rhombohedral PdCo2NiTe6 (R3)
functional: r2SCAN meta-GGA
tellurium 5s occupation number per atom: 1.9
mean energy of the filled tellurium 5s states measured from the Fermi level: -11.82 eV
tellurium 5p occupation number per atom: 4.2
mean energy of the filled tellurium 5p states measured from the Fermi level: -3.60 eV

orthorhombic AgSe3I (Pmna)
functional: r²SCAN+rVV10
silver 4d occupation number per atom: 9.9
silver 4d band centre (filled states only, valence band top at zero): -3.12 eV
selenium 4p occupation number per atom: 4.1
iodine 5p occupation number per atom: 5.5
iodine 5p band centre (filled states only, valence band top at zero): -1.78 eV

triclinic ordered CaZr0.25Ti0.75SiO5 (P-1)
functional: r2SCAN meta-GGA
zirconium 4d occupation number per atom: 1.7
zirconium 4d band centre (filled states only, valence band top at zero): -3.08 eV
titanium 3d occupation number per atom: 1.9
titanium 3d band centre (filled states only, valence band top at zero): -2.96 eV
silicon 3p occupation number per atom: 0.9
silicon 3p band centre (filled states only, valence band top at zero): -3.98 eV

C4H18B2P2 (P21/c)
functional: r²SCAN+rVV10
carbon 2p occupation number per atom: 3.6
carbon 2p band centre (filled states only, valence band top at zero): -3.87 eV
hydrogen 1s occupation number per atom: 0.8
hydrogen 1s band centre (filled states only, valence band top at zero): -3.70 eV
boron 2p occupation number per atom: 2.8
boron 2p band centre (filled states only, valence band top at zero): -1.00 eV

orthorhombic Ga2CoY (Cmmm)
functional: r2SCAN meta-GGA
gallium 4p occupation number per atom: 2.4
mean energy of the filled gallium 4p states measured from the Fermi level: -2.82 eV

tetragonal ordered Ba1.5Sr0.5AmIrO6 (P-4)
functional: r2SCAN meta-GGA
iridium 5d occupation number per atom: 6.5
mean energy of the filled iridium 5d states measured from the Fermi level: -4.02 eV
oxygen 2p occupation number per atom: 4.9
mean energy of the filled oxygen 2p states measured from the Fermi level: -3.96 eV

orthorhombic AlFe2Zr6 (Immm)
functional: r2SCAN meta-GGA
zirconium 4d occupation number per atom: 3.1
mean energy of the filled zirconium 4d states measured from the Fermi level: -1.65 eV
iron 3d occupation number per atom: 6.8
mean energy of the filled iron 3d states measured from the Fermi level: -2.23 eV
aluminum 3p occupation number per atom: 2.5
mean energy of the filled aluminum 3p states measured from the Fermi level: -2.20 eV

tetragonal InRhPt2 (I4/mmm)
functional: r2SCAN meta-GGA
platinum 5d occupation number per atom: 9.0
mean energy of the filled platinum 5d states measured from the Fermi level: -3.44 eV
rhodium 4d occupation number per atom: 8.3
mean energy of the filled rhodium 4d states measured from the Fermi level: -2.42 eV
indium 5s occupation number per atom: 1.1
mean energy of the filled indium 5s states measured from the Fermi level: -6.98 eV

monoclinic GaPt8Si2 (C2/m)
functional: r2SCAN meta-GGA
silicon 3p occupation number per atom: 2.7
mean energy of the filled silicon 3p states measured from the Fermi level: -5.54 eV

orthorhombic Pt5PdHf2 (Pbam)
functional: r2SCAN meta-GGA
hafnium 5d occupation number per atom: 2.8
mean energy of the filled hafnium 5d states measured from the Fermi level: -4.67 eV
palladium 4d occupation number per atom: 9.2
mean energy of the filled palladium 4d states measured from the Fermi level: -4.18 eV
platinum 5d occupation number per atom: 9.0
mean energy of the filled platinum 5d states measured from the Fermi level: -4.47 eV

monoclinic RuNbTe2 (P21/c)
functional: r²SCAN+rVV10
tellurium 5p occupation number per atom: 4.1
mean energy of the filled tellurium 5p states measured from the Fermi level: -3.54 eV

hexagonal Pb3Zr5P (P63/mcm)
functional: r2SCAN meta-GGA
phosphorus 3p occupation number per atom: 3.6
mean energy of the filled phosphorus 3p states measured from the Fermi level: -4.09 eV

triclinic Ba3Al2P4O16 (P-1)
functional: r2SCAN meta-GGA
barium 5p occupation number per atom: 5.9
barium 5p band centre (filled states only, valence band top at zero): -10.04 eV
aluminum 3p occupation number per atom: 0.7
aluminum 3p band centre (filled states only, valence band top at zero): -5.19 eV
phosphorus 3p occupation number per atom: 1.1
phosphorus 3p band centre (filled states only, valence band top at zero): -4.91 eV

trigonal EuRb2F6 (P-3m1)
functional: r2SCAN meta-GGA
fluorine 2p occupation number per atom: 5.5
fluorine 2p band centre (filled states only, valence band top at zero): -1.38 eV

triclinic C16H14CdN6S4 (P-1)
functional: r²SCAN+rVV10
cadmium 4d occupation number per atom: 9.9
cadmium 4d band centre (filled states only, valence band top at zero): -7.00 eV
carbon 2p occupation number per atom: 2.6
carbon 2p band centre (filled states only, valence band top at zero): -4.99 eV
nitrogen 2p occupation number per atom: 3.6
nitrogen 2p band centre (filled states only, valence band top at zero): -4.21 eV

orthorhombic ULa2S5 (Pnma)
functional: r2SCAN meta-GGA
lanthanum 5d occupation number per atom: 1.7
lanthanum 4f occupation number per atom: 0.2
lanthanum 4f band centre (filled states only, valence band top at zero): -2.49 eV
uranium 6d occupation number per atom: 2.3
uranium 5f occupation number per atom: 2.8
uranium 5f band centre (filled states only, valence band top at zero): -1.01 eV